When TbOBr (#129) (temperature: 300) is calculated with r2SCAN+rVV10, the lattice thermal conductivity in r2SCAN with dispersion forces at 300 K in the best direction is 10.1 W/(m K), the mean lattice thermal conductivity with one isotope of each element at 300 K by the Boltzmann equation in r2SCAN is 7.18 W/(m K), the share of the heat-carrying phonons' scattering that is by four-phonon collisions at 300 K by the Boltzmann equation in r2SCAN is 12 % and the free path beyond which half of the heat is carried at 300 K by the Boltzmann equation in r2SCAN is 20.0 nm. We ran r2SCAN+rVV10 on YSiTe<sub>3</sub> (#148) (temperature: 300) and found that its lattice thermal conductivity in r2SCAN with dispersion forces at 300 K in the best direction is 4.5 W/(m K), its lattice thermal conductivity in its worst direction at 300 K by the Boltzmann equation in r2SCAN is 1.05 W/(m K), its ratio of the lattice thermal conductivity in r2SCAN with dispersion forces at 300 K in the best direction to that in the worst is 4.3, its mean lattice thermal conductivity with one isotope of each element at 300 K by the Boltzmann equation in r2SCAN is 3.41 W/(m K), its mean width of the phonons, as a share of their frequency, in r2SCAN with dispersion forces at 300 K is 0.9 % and its share of the lattice thermal conductivity that is tunnelling between modes at 300 K by the Boltzmann equation in r2SCAN is 2 %. When ZrNI (#166) (temperature: 300) is calculated with r2SCAN+rVV10, the lattice thermal conductivity in r2SCAN with dispersion forces at 300 K in the best direction is 16.0 W/(m K), the lattice thermal conductivity in its worst direction at 300 K by the Boltzmann equation in r2SCAN is 1.94 W/(m K), the ratio of the lattice thermal conductivity in r2SCAN with dispersion forces at 300 K in the best direction to that in the worst is 8.3, the mean lattice thermal conductivity with one isotope of each element at 300 K by the Boltzmann equation in r2SCAN is 11.42 W/(m K), the mean width of the phonons, as a share of their frequency, in r2SCAN with dispersion forces at 300 K is 1.3 % and the share of the lattice thermal conductivity that is tunnelling between modes at 300 K by the Boltzmann equation in r2SCAN is 1 %.